Within r2SCAN meta-GGA, tetragonal La3Ce4Th4 (I4/mmm) is found to have a ΔEf of 0.05 eV atom⁻¹. NiAs-type PtSb (P63/mmc) was studied in MACE-MPA-0 (machine-learned potential), where its modulus of rigidity (Hill average) equals 30.92 GPa, its polycrystalline Young's modulus (Hill) equals 85.45 GPa, its elastic stiffness coefficient c11 equals 159.8 GPa, its elastic stiffness coefficient c12 equals 104.9 GPa, its elastic stiffness coefficient c13 equals 83.47 GPa and its elastic stiffness coefficient c33 equals 224.3 GPa.